Formula & Space group & Method & Energy above the convex hull [meV atom⁻¹] & Atomisation energy per atom [eV per atom] & DOS at the Fermi level [per eV per atom] & Band-structure Sommerfeld coefficient γ$_{band}$ [mJ/(mol K²)] & Mass density [g/cc] & Formation energy per atom including spin-orbit coupling [eV per atom] \\
\hline
HfCrIn5 & P4/mmm & DFT-r2SCAN & 85 & 3.16 & 0.35 & 5.88 & 8.56 & -0.044 \\
InSn5Te6 & C2/m & r2SCAN+rVV10 & 16 & 3.21 & 0.32 & 9.1 & 6.52 & -0.282 \\
IrNiLa & P$\bar{6}$m2 & DFT-r2SCAN & 33 & 5.78 & 0.33 & 2.37 & 10.56 & -0.528 \\
ZnIr$_2$Sc$_3$ & P4/mmm & DFT-r2SCAN & 3 & 5.54 & 0.28 & 4.02 & 9.42 & -0.892 \\